{"compound": "CdInSbSe", "space_group": "R3m", "system": "electrons", "method": "r2SCAN with spin–orbit coupling", "remark": "The undoped crystal's own electrons and holes change the coefficient by 10 μV/K or more up to 10¹⁸ per cm³ at 300 K, up to 10¹⁹ at 600 K and up to 10¹⁹ at 900 K, and the second set's often at heavier doping and lower temperature too. Those values hang on the gap, and on giving electrons and holes the same relaxation time. r2SCAN usually makes a gap too narrow. HSE06 gives these bands a gap of 0.18 eV", "S (600 K, doping 1e+18 cm⁻³) [μV/K]": -36, "S (600 K, doping 1e+19 cm⁻³) [μV/K]": -100}
{"compound": "CuAu-I In0.5Al0.5As", "system": "hole transport", "method": "HSE06 with spin–orbit coupling", "S (600 K, doping 1e+18 cm⁻³) [μV/K]": 541, "S (600 K, doping 1e+19 cm⁻³) [μV/K]": 350, "S (600 K, doping 1e+20 cm⁻³) [μV/K]": 190, "S (600 K, doping 1e+21 cm⁻³) [μV/K]": 79}
{"compound": "cesium tin selenide (CsSnSe3)", "space_group": "P-1", "system": "conduction electrons", "method": "HSE06 with spin–orbit coupling", "S (600 K, doping 1e+18 cm⁻³) [μV/K]": -562, "S (600 K, doping 1e+19 cm⁻³) [μV/K]": -366, "S (600 K, doping 1e+20 cm⁻³) [μV/K]": -186, "S (600 K, doping 1e+21 cm⁻³) [μV/K]": -66}
{"compound": "Sr2ScGaO5", "space_group": "Ima2", "system": "electrons", "method": "HSE06 with spin–orbit coupling", "S (600 K, doping 1e+18 cm⁻³) [μV/K]": -484, "S (600 K, doping 1e+19 cm⁻³) [μV/K]": -289, "S (600 K, doping 1e+20 cm⁻³) [μV/K]": -118}